Within a learned potential, harmonic, on a structure that the potential relaxed and DFT didn't, MgPd2Sb (Fm-3m) is found to have a lowest Γ-point optical phonon frequency from a machine-learned potential (negative if imaginary) of 88 cm^-1, a ML-potential frequency of the top Gamma-point phonon excluding the LO shift of 235 cm^-1, a lowest vibrational wavenumber among modes that double the unit cell (machine-learned force field, negative when imaginary) of 40 cm^-1, a MLIP minimum phonon frequency ω<sub>min</sub> (negative if imaginary, otherwise 0) of 0 cm^-1, an upper limit of the phonon spectrum predicted by an ML potential of 252 cm^-1 and a MLIP-predicted mean phonon wavenumber of 130 cm^-1.

Within a learned potential, harmonic, on a structure that the potential relaxed and DFT didn't, ScTa3 (P4/nmm) is found to have a lowest Γ-point optical phonon frequency from a machine-learned potential (negative if imaginary) of 5 cm^-1, a ML-potential frequency of the top Gamma-point phonon excluding the LO shift of 218 cm^-1, a lowest vibrational wavenumber among modes that double the unit cell (machine-learned force field, negative when imaginary) of -39 cm^-1, a MLIP minimum phonon frequency ω<sub>min</sub> (negative if imaginary, otherwise 0) of -39 cm^-1 and an upper limit of the phonon spectrum predicted by an ML potential of 224 cm^-1.

Within PET-MAD, harmonic, on a structure that the potential relaxed and DFT didn't, BaZnPtTe<sub>3</sub> (Cmc2<sub>1</sub>) is found to have a lowest Γ-point optical phonon frequency from a machine-learned potential (negative if imaginary) of 29 cm^-1, a ML-potential frequency of the top Gamma-point phonon excluding the LO shift of 187 cm^-1, a lowest vibrational wavenumber among modes that double the unit cell (machine-learned force field, negative when imaginary) of 21 cm^-1, a MLIP minimum phonon frequency ω<sub>min</sub> (negative if imaginary, otherwise 0) of 0 cm^-1, an upper limit of the phonon spectrum predicted by an ML potential of 193 cm^-1 and a MLIP-predicted mean phonon wavenumber of 109 cm^-1.